Calculations on AuRhF4 (space group Cmmm) with optB88-vdW (remark: doubtful: it relaxed to a cell whose proportions differ from the given one's by over 8%) yield a unit cell volume of 181.0 Å³ and a number of atoms in the cell of 12.

With r2SCAN, we obtain for IrZr<sub>2</sub> (space group I4/mcm) a unit cell volume (Z = 4) of 244.3 Å³.

Calculations on NbMn4Mg (space group F-43m) with MACE-MPA-0 (machine-learned potential) yield a unit cell volume of 319.2 Å³ and a number of atoms in the cell of 24.

With HSE06, we obtain for GeSi<sub>2</sub> (space group P6<sub>2</sub>22) a unit cell volume of 145.7 Å³ and a number of atoms in the cell of 9.

Calculations on BAl<sub>7</sub>P<sub>8</sub> (space group R3m) with PBE+D3 yield a unit cell volume (hexagonal axes) of 946.4 Å³ and a number of formula units Z of 3.

Calculations on Rh<sub>2</sub>Mn<sub>2</sub>S<sub>5</sub> (space group C2/c) with r2SCAN+rVV10 yield a unit cell volume of 591.1 Å³, a number of formula units Z of 4 and a volume per atom of 16.42 Å³.

With r2SCAN, we obtain for Mo<sub>4</sub>P<sub>5</sub> (space group I4<sub>1</sub>md) a unit cell volume of 531.0 Å³, a number of formula units Z of 4 and a volume per atom of 14.75 Å³.

Calculations on In<sub>2</sub>Pt<sub>2</sub>Sr (space group P2<sub>1</sub>/m) with PBEsol yield a unit cell volume of 229.8 Å³ and a number of formula units Z of 2.

Calculations on TiZrCa<sub>2</sub>Si<sub>2</sub>O<sub>10</sub> (space group P-1) with r2SCAN yield a unit cell volume of 193.8 Å³ and a number of formula units Z of 1.

Calculations on CdSe<sub>2</sub>O<sub>5</sub> (space group C2/c) with r2SCAN yield a unit cell volume (Z = 4) of 485.8 Å³.

With MACE-MPA-0 (machine-learned potential), we obtain for Sb<sub>4</sub>Te<sub>3</sub> (space group R-3m) a unit cell volume (hexagonal axes) of 695.9 Å³ and a number of formula units Z of 3.

With r2SCAN, we obtain for BiZnK (space group P4/nmm) a unit cell volume (6 atoms) of 184.2 Å³.